Computed values

tetragonal CaLaAlO4 (space group I4mm) by HSEsol -> unit-cell volume 164.5 Å³, number of formula units Z 2, volume per atom 11.75 Å³
Rb2NaZrOF5 (space group I4mm) by optPBE-vdW -> unit cell volume (Z = 2) 341.2 Å³
orthorhombic FeCo2Ni (space group Cmmm) by EAM (force field) -> unit-cell volume (8 atoms) 89.31 Å³
MgZrRu2 (space group Fm-3m) by r²SCAN -> volume of the unit cell (Z = 4) 256.0 Å³, volume per atom 16.00 Å³